When KHgCdCl₅ (space group C2/c) is calculated with r2SCAN+rVV10, the energy above the hull (EAH) is 50 meV per atom, the cohesive energy per atom is 2.60 eV per atom, the density is 3.91 g/cm3 and the DFT+SOC formation energy is -1.401 eV per atom.
When CsRbKSb (space group P3̄m1) is calculated with r2SCAN+rVV10, the energy above the hull (EAH) is 23 meV per atom, the cohesive energy per atom is 1.89 eV per atom, the density is 3.32 g/cm3 and the DFT+SOC formation energy is -0.559 eV per atom.